Task: estimate the HSE06 hybrid DFT result for monoclinic CrZr₅N₆ in C2/m, No. 12 (remark: not the ground state).
Answer: unit-cell volume (24 atoms) 274.6 Å³ and volume per atom 11.44 Å³

Q: What does r2SCAN+rVV10 give for GeSeS in P21/c?
A: The unit-cell volume (12 atoms) is 308.9 Å³.

Q: What does r2SCAN meta-GGA give for tetragonal InReZr₂ in P4/mmm, No. 123?
A: The unit-cell volume (4 atoms) is 80.00 Å³ and the volume per atom is 20.00 Å³.

Q: What does AM05 give for tetragonal SnAlNaSe₄ in I4̄, No. 82?
A: The unit-cell volume (14 atoms) is 417.9 Å³.

Task: estimate the r2SCAN+rVV10 result for monoclinic NpAc₂Cs₃Te₆ in C2/m, No. 12.
Answer: unit-cell volume (24 atoms) 1058 Å³

Task: estimate the r2SCANh+SOC result for tetragonal Al₄InP₂As₃ in I4̄m2, No. 119.
Answer: unit-cell volume 455.5 Å³ and number of formula units Z 2

Task: estimate the r2SCAN+rVV10 result for AuInTe2 in I-42m.
Answer: unit-cell volume (16 atoms) 535.5 Å³ and volume per atom 33.47 Å³

Q: What does DFT (PBE) give for orthorhombic RuP₂ in Cmc2₁, No. 36?
A: The unit-cell volume (Z = 4) is 172.8 Å³.

Task: estimate the MACE-MPA-0 (machine-learned potential) result for tetragonal Mn₂CaP₂ in I4/mmm, No. 139.
Answer: unit-cell volume 148.4 Å³ and number of formula units Z 2

Q: What does MACE-MPA-0 (machine-learned potential) give for orthorhombic Co₃Mn₃Zr₃Si₂Ge in Imm2, No. 44?
A: The unit-cell volume (Z = 2) is 330.7 Å³.

Task: estimate the DFT (PBEsol) result for monoclinic BiCdInBr₄Cl₂ in C2, No. 5.
Answer: unit-cell volume 602.5 Å³ and number of atoms in the cell 18

Q: What does r2SCAN meta-GGA give for SrMg4In15 in P4/mmm?
A: The unit-cell volume is 500.4 Å³ and the number of formula units Z is 1.

Task: estimate the HSE06+D3 result for tetragonal CuLaOS in P4/nmm, No. 129.
Answer: unit-cell volume (8 atoms) 128.6 Å³

Q: What does r2SCAN+rVV10 give for monoclinic SnAg₂F₈ in C2/m, No. 12?
A: The unit-cell volume (22 atoms) is 299.6 Å³ and the volume per atom is 13.62 Å³.

Q: What does HSEsol give for wurtzite CdS in P6₃mc, No. 186?
A: The unit-cell volume (4 atoms) is 98.48 Å³ and the volume per atom is 24.62 Å³.

Task: estimate the r2SCAN meta-GGA result for Sb3AsS4Br3Cl in P1.
Answer: unit-cell volume 342.6 Å³ and number of atoms in the cell 12

Q: What does r2SCAN meta-GGA give for tetragonal Cu₄SiP₈ in I4₁/a, No. 88?
A: The unit-cell volume (52 atoms) is 846.0 Å³.

Q: What does PET-OMAD-S (machine-learned potential) give for SnSi2 in Cm?
A: The unit-cell volume (Z = 8) is 584.4 Å³.

Q: What does r2SCAN meta-GGA give for orthorhombic NiLuCaGe₃ in Cmmm, No. 65?
A: The unit-cell volume (Z = 4) is 472.3 Å³.

Q: What does r2SCAN+U give for tetragonal InMnLiCl₆ in P4₂nm, No. 102?
A: The unit-cell volume is 413.3 Å³ and the number of atoms in the cell is 18.

Q: What does HSE06 hybrid DFT give for orthorhombic Y₅AsP₃ in Cmcm, No. 63?
A: The unit-cell volume (Z = 4) is 866.5 Å³.

Task: estimate the r2SCAN meta-GGA result for beta-Co.
Answer: unit-cell volume (4 atoms) 43.32 Å³ and volume per atom 10.83 Å³

Q: What does DFT (PBEsol) give for hexagonal GaN?
A: The unit-cell volume is 45.44 Å³ and the number of formula units Z is 2.

Q: What does r2SCAN+rVV10 give for NbVO4 in P-421m?
A: The unit-cell volume is 131.0 Å³ and the number of formula units Z is 2.